According to r²SCAN, TiRu7O16 (space group Immm) (at 600 K) has a lattice thermal conductivity (a) of 6.4 W/(m K), a lattice thermal conductivity (b) of 6.5 W/(m K) and a lattice thermal conductivity (c) of 8.0 W/(m K).
At the r2SCAN+rVV10 level, 2H-WS2 (calculated at 300 K) shows a lattice thermal conductivity of 130 W/(m K), an isotopically pure lattice thermal conductivity of 170 W/(m K), a lattice thermal conductivity in 100 nm grains of 31 W/(m K), a lattice thermal diffusivity of 69 mm²/s, an isochoric heat capacity of 1.91 MJ/(m³ K) and a heat capacity weighted anharmonic linewidth percent of frequency of 0.15. Experimentally, it has a thermal conductivity of 53 W/(m K) (bilayer).